crystal; symmetry; functional; Drude plasma frequency [eV]; root mean square (RMS) electron velocity on the Fermi surface [×10⁵ m/s]; ρλ [×10⁻¹⁶ Ω m²]; minimum plasma frequency [eV]; largest intraband plasma frequency [eV]; figure of merit ρλ along the optimal transport axis [×10⁻¹⁶ Ω m²]
TiPt4Zn2Ga; P4/mmm, #123; r2SCAN meta-GGA; 5.23; 6.98; 12.9; 1.34; 6.33; 8.78
Sc5Si2Sb; I4/mcm, #140; r2SCAN meta-GGA; 1.97; 2.10; 29.4; 1.71; 2.09; 26.9
Mg5Zr; P-1, #2; r2SCAN meta-GGA; 4.23; 5.05; 14.9; 3.62; 4.92; 11.5
UBiSb; P4/nmm, #129; r²SCAN+rVV10; 2.80; 4.03; 29.6; 1.38; 3.29; 22.0
Zr2AuAl2; C2/m, #12; r2SCAN meta-GGA; 3.03; 4.10; 22.7; 2.75; 3.50; 17.3
Zr2Al; Cmcm, #63; r2SCAN meta-GGA; 3.37; 3.34; 15.3; 2.80; 3.89; 12.2
MnRh14Cu; P4/mmm, #123; r2SCAN meta-GGA; 5.02; 3.20; 7.27; 4.20; 5.39; 6.52
Sc2Re3Si4; P4_12_12, #92; r2SCAN meta-GGA; 1.58; 2.51; 53.0; 1.38; 1.93; 42.0
BaMg2Zn4Al; R-3m; r2SCAN meta-GGA; 5.19; 7.40; 14.5; 2.48; 6.11; 10.8
VW2Ir9; P4/mmm, #123; r2SCAN meta-GGA; 5.13; 5.20; 10.7; 4.67; 5.35; 9.99
FrNbTe3; P6_3mc, #186; r²SCAN+rVV10; 0.99; 2.53; 139; 0.96; 1.05; 123
Sr2PtP3; Fmmm; r2SCAN meta-GGA; 3.17; 5.02; 27.7; 1.61; 4.62; 14.4
CaTi4S8; R-3m, #166; r2SCAN meta-GGA; 2.57; 3.60; 27.5; 0.79; 3.10; 19.0
SrPdCuGa2; P4/nmm, #129; r2SCAN meta-GGA; 5.05; 6.03; 13.0; 4.21; 5.42; 10.6
RuNbO4; I41md; r2SCAN meta-GGA; 0.94; 1.83; 115; 0.48; 1.10; 87.7
ThPuP2; R-3m, #166; r2SCAN meta-GGA; 1.21; 2.65; 91.4; 1.17; 1.29; 91.0